Computed values

Crystal & Space group & Method & Hull distance [meV/atom] & Crystallographic density D$_{x}$ [g cm⁻³] \\
\hline
BaCoPuO5 & C2/c & r2SCAN+U & 119 & 6.69 \\
BaAg$_{2}$NpBr$_{8}$ & P$\bar{1}$, No. 2 & r2SCAN+U & 39 & 4.83 \\